Calculated properties

Within r²SCAN+U shifted to the HSE06 gap, Na2AgUCl8 (space group P2/m) is found to have a calculated offset of the absorption onset above the band gap of 0.03 eV, a direct absorption coefficient at 589 nm of 2.8 per μm and a theoretical maximum power conversion efficiency of a 0.5 μm thick solar cell from direct absorption of 25.8 %.
BaScBSe<sub>4</sub> (space group P2<sub>1</sub>/m) was studied in r²SCAN shifted to the HSE06 gap, where its calculated offset of the absorption onset above the band gap equals 0.44 eV, its direct absorption onset at α = 10 μm⁻¹ equals 3.17 eV, its direct absorption coefficient at 589 nm equals 0.49 per μm and its theoretical maximum power conversion efficiency of a 0.5 μm thick solar cell from direct absorption equals 14.8 %.
CsNb<sub>4</sub>Br<sub>11</sub> (space group Pmma) was studied in r²SCAN+rVV10 shifted to the HSE06 gap, where its calculated offset of the absorption onset above the band gap equals 0.19 eV, its direct absorption onset at α = 10 μm⁻¹ equals 1.43 eV, its direct absorption coefficient at 589 nm equals 2.6 per μm and its theoretical maximum power conversion efficiency of a 0.5 μm thick solar cell from direct absorption equals 26.2 %.
Within r²SCAN+rVV10 shifted to the HSE06 gap, C<sub>12</sub>H<sub>36</sub>I<sub>4</sub>O<sub>6</sub>S<sub>6</sub>Zn (space group R-3) is found to have a calculated offset of the absorption onset above the band gap of 0.00 eV, a direct absorption onset at α = 10 μm⁻¹ of 2.49 eV and a direct absorption coefficient at 589 nm of 0.00 per μm.
Cs<sub>3</sub>Sc<sub>2</sub>NpS<sub>6</sub> (space group C2/m) was studied in r²SCAN+rVV10 shifted to the HSE06 gap, where its calculated offset of the absorption onset above the band gap equals 0.08 eV, its direct absorption onset at α = 10 μm⁻¹ equals 2.17 eV, its direct absorption coefficient at 589 nm equals 8.4 per μm and its theoretical maximum power conversion efficiency of a 0.5 μm thick solar cell from direct absorption equals 28.1 %.
Sr<sub>3</sub>Bi<sub>2</sub>Te<sub>2</sub>S<sub>4</sub> (space group R-3m) was studied in r²SCAN+rVV10 shifted to the HSE06 gap, where its calculated offset of the absorption onset above the band gap equals 0.36 eV, its direct absorption onset at α = 10 μm⁻¹ equals 2.33 eV, its direct absorption coefficient at 589 nm equals 2.2 per μm and its theoretical maximum power conversion efficiency of a 0.5 μm thick solar cell from direct absorption equals 22.1 %.
Within r²SCAN shifted to the HSE06 gap, La<sub>2</sub>AgIrO<sub>6</sub> (space group R-3) is found to have a calculated offset of the absorption onset above the band gap of 0.07 eV, a direct absorption onset at α = 10 μm⁻¹ of 1.47 eV, a direct absorption coefficient at 589 nm of 56 per μm and a theoretical maximum power conversion efficiency of a 0.5 μm thick solar cell from direct absorption of 31.1 %.
Within r²SCAN+rVV10 shifted to the HSE06 gap, ScSI (space group Pmmn) is found to have a calculated offset of the absorption onset above the band gap of 0.22 eV, a direct absorption onset at α = 10 μm⁻¹ of 3.31 eV, a direct absorption coefficient at 589 nm of 0.00 per μm and a theoretical maximum power conversion efficiency of a 0.5 μm thick solar cell from direct absorption of 6.0 %.